Calculated properties

HSE06 gives Hf2Pt2GaSb (space group I-42d) a high-frequency dielectric constant ε$_∞$ of 14.5, a RI of 3.81, a Δn of 0.008, a reflectance R (hν < E$_g$) of 0.342 and an electronic polarizability of 23.9 Å³ per formula unit. r2SCAN gives InRuLa$_2$C (space group P4/mmm) (remark: metallic, and in good metals electrons carry most of the heat) a K/μ of 2.42, a compressional wave velocity of 4.44 km/s, a v$_t$ of 2.29 km/s, a mean acoustic wave velocity of 2.56 km/s, a T$_{Debye}$ of 267 K and a glass limit of κ$_{lat}$ of 0.62 W m⁻¹ K⁻¹. r2SCAN+rVV10 predicts that SnZnSbP (space group I2$_1$2$_1$2$_1$) (at T = 300 K) has a median mean free path of heat-carrying phonons of 190 nm, a median speed of heat-carrying phonons of 2.0 km/s and a median heat-carrier lifetime of 81 ps. PET-OMAD-S+D3(BJ) (machine-learned potential) gives Ca$_3$BAsO$_3$ (space group P6$_3$/mmc) a lowest zone-centre optic mode frequency (negative when imaginary) of 84.23 cm⁻¹, a Tr(κ$_L$)/3 at 300 K of 3.430 W m⁻¹ K⁻¹, a phonon thermal conductivity κ$_{ph}$ in the plane normal to c at 300 K of 3.399 W m⁻¹ K⁻¹, a c-axis phonon thermal conductivity κ$_{ph}$ at T = 300 K of 3.492 W m⁻¹ K⁻¹ and an orientation-averaged phonon thermal conductivity at 300 K for isotopically pure material of 3.465 W m⁻¹ K⁻¹. r2SCAN gives a-Sn$_{0.8}$Zn$_{0.2}$O$_{1.8}$ (remark: a learned potential made the glass) an ε(0) of 14.4. r2SCAN with HSE06 band edges predicts that the Ta self-interstitial (Ta$_\text{i}$) in Ta$_2$O$_9$Te$_2$ (space group P2$_1$/c) has an unpaired electron count at charge +5 of 0.00, an unpaired electron count at charge +1 of 0.00, an unpaired electron count at charge 0 of 1 and an unpaired electron count at charge -1 of 0.00. r2SCAN gives SnRu$_5$Y$_2$Si$_2$ (space group P4/mbm) a modulus of elasticity in shear of 92.4 GPa, an E of 236 GPa, a Poisson's ratio of 0.28, a D$_{calc}$ of 8.69 g/cm3, a bulk modulus of elasticity of 179 GPa and an elastic anisotropy (universal index) of 0.09. r2SCAN gives the oxygen 1s core state in V$_2$MgO$_5$ (space group Cmcm) (reference: IrO2, in space group 136) an initial-state component of the XPS chemical shift of -1.18 eV and a final-state part of the XPS binding energy shift of 1.44 eV. r2SCAN gives ZrTaP$_3$O$_{12}$ (space group R3c) (at T = 300 K) a volumetric heat capacity at constant volume of 1.81 MJ/(m³ K). r2SCAN + SOC gives electron carriers in 3R-RhAgO$_2$ (remark: The undoped crystal's own electrons and holes change the coefficient by 10 μV/K or more up to 10¹⁹ per cm³ at 900 K, and the second set's often at heavier doping and lower temperature too. Those values hang on the gap, and on giving electrons and holes the same relaxation time. r2SCAN usually makes a gap too narrow. HSE06 gives these bands a gap of 2.12 eV) a maximum PF/τ at 300 K of 18 ×10¹⁰ W/(m K² s), a maximum PF/τ at 600 K of 50 ×10¹⁰ W/(m K² s) and a maximum PF/τ at 900 K of 89 ×10¹⁰ W/(m K² s). HSE06 predicts that a random substitutional alloy of Cu$_2$ZnGe$_{0.375}$Sn$_{0.625}$S$_4$ (space group I-42m) has a bandgap to the lowest conduction state at the zone-edge wave vector (0.5, 0.5, 0) of 1.66 eV. r2SCAN gives ZnCuY (space group C2/m) (remark: metallic, and in good metals electrons carry most of the heat) an electronic thermal conductivity from the Wiedemann–Franz law at 300 K of 21 W m⁻¹ K⁻¹, a K/μ of 3.17, a compressional wave velocity of 4.24 km/s, a v$_t$ of 2.00 km/s, a mean acoustic wave velocity of 2.25 km/s, a T$_{Debye}$ of 253 K and a glass limit of κ$_{lat}$ of 0.65 W m⁻¹ K⁻¹. r2SCAN predicts that Ni3V2Se8 (space group Pbam) has an electron effective mass of 1.30 m0. r2SCAN with HSE06 band edges gives a Fe-for-Ga substitution (Fe$_\text{Ga}$) in Al$_2$GaN$_3$ (space group Cc) a (+2/+1) charge transition level above the VBM of 0.33 eV, a (+2/+1) charge transition level below the CBM of 4.24 eV, a (+1/0) charge transition level above the VBM of 0.89 eV, a (+1/0) charge transition level below the CBM of 3.68 eV, a (0/−1) charge transition level above the VBM of 3.61 eV and a (0/−1) charge transition level below the CBM of 0.96 eV. HSE06 + SOC predicts that Ca$_3$TeS$_2$ (space group P-3m1) has an intrinsic conductivity per unit relaxation time (σ/τ) at T = 900 K of 0.00016 ×10¹⁸ per Ω m s. G₀W₀@HSE06 with spin-orbit coupling gives GaHgAsTe (space group P3m1) (start: HSE06) an energy margin of the class assignment at the G0W0 level of 0.44 eV. HSE06 predicts that C14H18 (space group P21/c) has a computed minimum direct band gap of 5.56 eV and a computed electronic band gap E$_g$ with SOC included of 5.38 eV. HSE06 + SOC gives Ag$_5$PTe$_2$S$_4$ (space group Amm2) a Seebeck coefficient along c at zero doping and T = 300 K of -56 μV/K, a Seebeck coefficient along c at zero doping and T = 600 K of -39 μV/K and a Seebeck coefficient along c at zero doping and T = 900 K of -35 μV/K. r2SCAN predicts that NiCoMo$_2$ (space group Pmmm) has an interband ε$_2$ at 0.5 eV of 103, an interband ε$_2$ at 0.75 eV of 64, an interband ε$_2$ at 1 eV of 53, an interband ε$_2$ at 1.25 eV of 51, an interband ε$_2$ at 1.5 eV of 43 and an interband ε$_2$ at 2 eV of 31. r2SCAN predicts that FrCr5Se8 (space group C2/m) has a magnetization M of 1.07 μB per atom. r2SCAN+U gives VCoMg$_{14}$O$_{16}$ (space group P4/mmm) (at T = 600 K) a lattice thermal conductivity of 15 W m⁻¹ K⁻¹, a k$_L$ (no isotope scattering) of 15 W m⁻¹ K⁻¹, a lattice thermal conductivity κ$_L$ for 100 nm grains of 8.6 W m⁻¹ K⁻¹, a phonon thermal diffusivity D$_{ph}$ of 3.6 mm²/s, a volumetric heat capacity at constant volume of 4.08 MJ/(m³ K) and a mode-heat-capacity-weighted average anharmonic linewidth as a percentage of frequency of 2.1. r2SCAN+rVV10 gives Zr2S3Se (space group Pm) a lowest zone-centre optic mode frequency (negative when imaginary) of 69.18 cm⁻¹. r2SCAN+U predicts that NbCoO$_4$ (space group C2/m) (at T = 300 K) has a lattice thermal conductivity of 27 W m⁻¹ K⁻¹, a k$_L$ (no isotope scattering) of 27 W m⁻¹ K⁻¹, a lattice thermal conductivity κ$_L$ for 100 nm grains of 14 W m⁻¹ K⁻¹, a phonon thermal diffusivity D$_{ph}$ of 11 mm²/s, a volumetric heat capacity at constant volume of 2.48 MJ/(m³ K) and a mode-heat-capacity-weighted average anharmonic linewidth as a percentage of frequency of 0.76. r2SCAN predicts that a dilute Au dopant in Ta$_3$S$_2$ (space group Aem2) (remark: it replaces S) has a solution energy E$_{sol}$ at solute saturation of 1.37 eV and a volume change of 0.3 Å³ per solute atom. r2SCAN+rVV10 gives ordered Hg$_{0.75}$Cd$_{0.25}$S (space group I-42m) a K/μ of 4.52, a compressional wave velocity of 3.42 km/s, a v$_t$ of 1.41 km/s, a mean acoustic wave velocity of 1.60 km/s, a T$_{Debye}$ of 162 K and a glass limit of κ$_{lat}$ of 0.40 W m⁻¹ K⁻¹. r2SCAN+U gives yaroshevskite (V$_4$Cu$_9$O$_{18}$Cl$_2$) a formation energy relative to the convex hull of 0.0 meV per atom and a D$_{calc}$ of 4.25 g/cm3. HSE06 gives Ga$_3$NiLa (space group I-4m2) a mean density of states in a window of roughly ±0.2 eV centred on E$_F$ of 0.352 states/eV per atom. r2SCAN predicts that LaTa2O5N (space group Pc) has a distance between the nearest tantalum and nitrogen atoms of 1.87 Å, a distance between the nearest tantalum and oxygen atoms of 1.90 Å and a distance between the nearest lanthanum and oxygen atoms of 2.41 Å. HSE06 gives IrTiGe (space group Pnma) (remark: doubtful: it includes the strain energy of another functional's geometry) a heat of formation of -0.85 eV/atom. r2SCAN gives Ba2Au6SiBi (space group R-3m) an EFG V$_{zz}$ (Bi) of 70.5 ×10²¹ V/m², an electric field gradient asymmetry η at the bismuth nucleus of 0.00, a magnitude of e²qQ/h at the Bi site of 720 MHz and a highest Bi NQR frequency of 120 MHz. r2SCAN+rVV10 predicts that InAsSe$_3$ (space group Cmc2$_1$) has a mean net atomic charge of In from Bader analysis of 1.20 e, a mean net atomic charge of As from Bader analysis of 0.62 e and a mean net atomic charge of Se from Bader analysis of -0.61 e. r2SCAN+rVV10 gives Y$_6$Sb$_2$Te$_3$S (space group C2/m) an average imaginary part of the interband relative permittivity (800–2500 nm) of 20.